Task: estimate the r2SCAN+rVV10 result for rhombohedral Ca6 Mn2 N6 Ni1 (R-3, #148).
Answer: conventional cell volume (hexagonal axes) 658.4 Å³ and number of formula units Z 3

Task: estimate the MS-PBEl result for cubic Ag1 Ba2 Fe1 O6 (Fm-3m, #225) (remark: not the ground state).
Answer: unit cell volume 536.3 Å³, number of formula units Z 4 and volume per atom 13.41 Å³

Task: estimate the rev-vdW-DF2 result for BiI3-type VBr3.
Answer: unit cell volume (hexagonal axes) 633.5 Å³, number of atoms in the cell 24 and volume per atom 26.40 Å³

Task: estimate the r2SCAN+D3 result for triclinic Hg1 O6 Sr2 Ta1 (P-1, #2).
Answer: volume of the conventional unit cell 279.8 Å³, number of atoms in the cell 20 and volume per atom 13.99 Å³